Simulation summary

DFT (r2SCAN) run on Cu11Au7Si2 in P4/mmm, No. 123 finished: unit cell volume = 548.0 Å³, number of formula units Z = 2, volume per atom = 13.70 Å³
DFT-PBEsol run on InAu3O6 in P-1, No. 2 (remark: doubtful: it relaxed to a cell whose proportions differ from the given one's by over 8%) finished: cell volume V (Z = 1) = 135.3 Å³
DFT (LDA) run on SnAt2 in C2/m, No. 12 finished: volume of the conventional unit cell = 490.1 Å³, number of formula units Z = 4
BEEF-vdW run on CaGa2 in P63/mmc finished: conventional cell volume = 132.1 Å³, number of formula units Z = 2
PET-OMat-S (machine-learned potential) run on NaLiMgTe2 in P3m1, No. 156 finished: unit cell volume = 143.7 Å³, number of atoms in the cell = 5
DFT (r2SCAN) run on Co3Ge2 in Pnma, No. 62 finished: volume of the conventional unit cell (20 atoms) = 251.6 Å³, volume per atom = 12.58 Å³
OFR2 run on Mg2Zr2Li in I4/mmm, No. 139 finished: unit cell volume = 206.5 Å³, number of formula units Z = 2
DFT (r2SCAN) run on GaSb finished: cell volume V (8 atoms) = 230.5 Å³, volume per atom = 28.81 Å³
DFT (r2SCAN) run on Ti2Bi in I4/mmm, No. 139 finished: cell volume V = 258.6 Å³, number of formula units Z = 4
r²SCAN+rVV10 run on Al4Sb2Te2Se in Cmc21, No. 36 finished: cell volume V (36 atoms) = 1083 Å³, volume per atom = 30.09 Å³
rigid-ion Morse (force field) run on BaSrZrTiO6 in Pmm2, No. 25 (remark: doubtful) finished: volume of the conventional unit cell (20 atoms) = 271.6 Å³
DFT-PBE run on CuAuZn2Ge2 in R3m, No. 160 finished: volume of the unit cell (hexagonal axes) = 323.7 Å³, number of formula units Z = 3
DFT (r2SCAN) run on LiTmCuF6 in P312, No. 149 finished: unit cell volume (Z = 1) = 106.7 Å³
DFT (r2SCAN) run on β-MoGe2 finished: unit cell volume = 90.24 Å³, number of formula units Z = 2
DFT (r2SCAN) run on WC-type HfS in P-6m2 finished: conventional cell volume (Z = 1) = 34.04 Å³, volume per atom = 17.02 Å³
DFT (r2SCAN) run on Ti6N5 in C2/m, No. 12 finished: cell volume V (Z = 2) = 226.9 Å³, volume per atom = 10.31 Å³
DFT (r2SCAN) run on Cu3O in P-31m, No. 162 finished: conventional cell volume = 85.69 Å³, number of formula units Z = 2
PET-OMAD-S (machine-learned potential) run on Ba3MgTe4 in Pm-3m, No. 221 finished: cell volume (Z = 1) = 310.9 Å³
rev-vdW-DF2 run on W3MoSe8 in P-6m2 finished: unit cell volume = 247.0 Å³, number of atoms in the cell = 12
DFT (r2SCAN) run on Zr2NbAu in P4/mmm, No. 123 finished: cell volume (4 atoms) = 79.87 Å³, volume per atom = 19.97 Å³
DFT-PBE run on FeNiO2 in P3m1, No. 156 finished: unit cell volume (Z = 3) = 115.7 Å³
DFT-PBE run on In6SiS in P-6m2 finished: unit cell volume = 246.7 Å³, number of atoms in the cell = 8
DFT-PBEsol run on Ba8Cu5AuZn2 in Fmm2 finished: unit-cell volume (64 atoms) = 2057 Å³
DFT-PBEsol run on Ta3W2 in R-3m, No. 166 finished: unit-cell volume (hexagonal axes) = 251.3 Å³, number of formula units Z = 3
DFT (r2SCAN) run on Fe4Co8Al3P in Pm-3m, No. 221 finished: volume of the unit cell = 179.7 Å³, number of formula units Z = 1
DFT (r2SCAN) run on BaBS3 in P21/c, No. 14 finished: cell volume V = 561.4 Å³, number of atoms in the cell = 20
r²SCAN+rVV10 run on SrLaBi in I4/mmm finished: conventional cell volume = 433.1 Å³, number of formula units Z = 4, volume per atom = 36.09 Å³
DFT-PBEsol run on Ge3Sc2Se3Te3 in C2/m, No. 12 finished: cell volume V (Z = 2) = 539.0 Å³
r²SCAN+SOC run on Cs2Pb2I5Br in Amm2, No. 38 finished: conventional cell volume = 952.8 Å³, number of formula units Z = 2
DFT-PBE run on CsPt2 in P6/mmm, No. 191 finished: unit-cell volume = 93.78 Å³, number of atoms in the cell = 3
DFT (r2SCAN) run on LiF finished: unit cell volume (8 atoms) = 63.53 Å³
PET-OMat-S (machine-learned potential) run on V5Ru3 in Cmmm, No. 65 finished: unit cell volume = 215.4 Å³, number of formula units Z = 2, volume per atom = 13.46 Å³